formula	symmetry	theory	remark	result
Ta4Au	Fmmm	r2SCAN	-	unit cell volume (Z = 4) 357.5 Å³
orthorhombic bismuth selenide	Pnma	GFN1-xTB (tight binding)	doubtful: it relaxed to a cell whose proportions differ from the given one's by over 8%	unit cell volume (20 atoms) 503.0 Å³; volume per atom 25.15 Å³
CsMg4PAs2	P4/mmm	PBEsol	-	unit cell volume 205.6 Å³; number of formula units Z 1
Sc3B	P-6m2	r2SCAN	-	unit cell volume 305.1 Å³; number of atoms in the cell 16; volume per atom 19.07 Å³
In2Ga2AlP5	R3m	r2SCAN+D3(BJ)+SOC	-	unit cell volume (hexagonal axes) 664.5 Å³; number of atoms in the cell 30
Ni2AgCu3	P4/mmm	r2SCAN	-	unit cell volume (Z = 1) 72.29 Å³
Zr5Al3C	P63/mcm	r2SCAN	-	unit cell volume 337.1 Å³; number of atoms in the cell 18
BST50 (BaSrTi2O6)	Fm-3m	PBEsol	-	unit cell volume 486.5 Å³; number of atoms in the cell 40
Ba2Mn2Sb2O	P63/mmc	MACE-MPA-0 (machine-learned potential)	-	unit cell volume 405.0 Å³; number of atoms in the cell 14
Ru3Ir	Pmm2	PBEsol	-	unit cell volume 53.99 Å³; number of formula units Z 1
Co3Ni2Si10	C2/m	GFN1-xTB (tight binding)	-	unit cell volume (30 atoms) 421.5 Å³
Cs2VCl6	I4/mmm	r2SCAN+rVV10	-	unit cell volume 516.4 Å³; number of atoms in the cell 18
Sc3CuO6	P-1	SevenNet-l3i5+D3(BJ) (machine-learned potential)	-	unit cell volume 109.5 Å³; number of formula units Z 1
ZrW2TaC4	C2/m	vdW-DF2	-	unit cell volume (16 atoms) 189.7 Å³
stibnite (Sb2S3)	Pnma	HSE06+D3(BJ)	-	unit cell volume (Z = 4) 459.3 Å³
BaAl4	I4/mmm	PET-OMAD-S (machine-learned potential)	-	unit cell volume (Z = 2) 229.4 Å³
scandium difluoride (ScF2)	P21/c	r2SCAN	-	unit cell volume (12 atoms) 164.8 Å³
Ba2SrCaTi4O12	I4/mmm	SevenNet-0 (machine-learned potential)	-	unit cell volume (40 atoms) 503.1 Å³
W2MoReS8	Pm	rev-vdW-DF2	-	unit cell volume (Z = 1) 212.6 Å³
RbCl3	Pnma	r2SCAN+rVV10	-	unit cell volume (16 atoms) 463.8 Å³
chalcopyrite magnesium silicon nitride	-	SevenNet-0 (machine-learned potential)	-	unit cell volume 172.9 Å³; number of formula units Z 4
thallium(I) sulfide (Tl2S)	P-3m1	rMS-RPBEl	-	unit cell volume 105.9 Å³; number of formula units Z 1; volume per atom 35.31 Å³
VO2·H2O	C2/c	r2SCAN+U	-	unit cell volume 532.8 Å³; number of atoms in the cell 48
Sr5Mg	P-62m	PBEsol	-	unit cell volume 276.0 Å³; number of atoms in the cell 6; volume per atom 46.00 Å³
La2Al3Pb	Pmm2	r2SCAN	-	unit cell volume (Z = 1) 160.2 Å³
SbAl7P2As6	Pm	GFN1-xTB (tight binding)	-	unit cell volume (16 atoms) 340.8 Å³
La6IrAg5	Cmmm	r2SCAN	-	unit cell volume (24 atoms) 643.4 Å³
fcc iridium	-	r2SCAN	-	unit cell volume (4 atoms) 56.80 Å³
Bi7O8(SO4)3	P1	r2SCAN	-	unit cell volume (60 atoms) 790.2 Å³
Mn2Cu	P-1	r2SCAN	-	unit cell volume (6 atoms) 80.10 Å³; volume per atom 13.35 Å³
LaTiAl4	P6/mmm	PET-MAD-S 1.6 (machine-learned potential)	-	unit cell volume (6 atoms) 122.3 Å³
La3PtCu	C2/m	r2SCAN	-	unit cell volume (Z = 4) 565.5 Å³; volume per atom 28.27 Å³